{"formula": "Sc5In2Bi2", "sg": "Cmce", "xc": "r²SCAN+rVV10", "cell volume V [Å³]": 884.2, "number of formula units Z": 4}
{"formula": "hexagonal BaO₃Ti", "xc": "HSE06", "cell volume V (30 atoms) [Å³]": 392.4}
{"formula": "Tl2TeO4", "sg": "I4/mmm", "xc": "LDA", "cell volume V (Z = 2) [Å³]": 213.3}
{"formula": "Ru₆TaTi₅", "sg": "Cmmm", "xc": "PBEsol", "cell volume V [Å³]": 344.3, "number of atoms in the cell": 24}